Calculated properties

Calculations on NaScS2 [R-3m] (at 600 K) with DFT (r2SCAN) yield a lattice thermal conductivity within one 100 nm grain (a) of 3.3 W/(m K), a lattice thermal conductivity within one 100 nm grain (b) of 3.3 W/(m K) and a lattice thermal conductivity within one 100 nm grain (c) of 1.2 W/(m K).
Calculations on monoclinic BaGa2Ge2O8 [P2_1/c, No. 14] (at T = 600 K) with DFT (r2SCAN) yield a lattice thermal conductivity within one 100 nm grain (a) of 1.2 W/(m K), a lattice thermal conductivity within one 100 nm grain (b) of 1.2 W/(m K) and a lattice thermal conductivity within one 100 nm grain (c) of 1.1 W/(m K).
Calculations on orthorhombic BaLu2O4 [Pnma, No. 62] (at T = 600 K) with DFT (r2SCAN) yield a lattice thermal conductivity within one 100 nm grain (a) of 2.1 W/(m K), a lattice thermal conductivity within one 100 nm grain (b) of 4.3 W/(m K) and a lattice thermal conductivity within one 100 nm grain (c) of 1.9 W/(m K).
With DFT (r2SCAN), we obtain for monoclinic Cu2HgGeSe3S [Cm, No. 8] (at T = 300 K) a lattice thermal conductivity within one 100 nm grain (a) of 1.0 W/(m K), a lattice thermal conductivity within one 100 nm grain (b) of 1.0 W/(m K) and a lattice thermal conductivity within one 100 nm grain (c) of 0.89 W/(m K).